First-principles data

Compound, Symmetry, Method, Energy above hull [meV/atom], Cohesive energy [eV/atom], Density [g/cm³], Formation energy with spin-orbit coupling [eV/atom]
Br6CsThTl, "P-31c, No. 163", r2SCAN+rVV10, 74, 3.78, 4.69, -1.721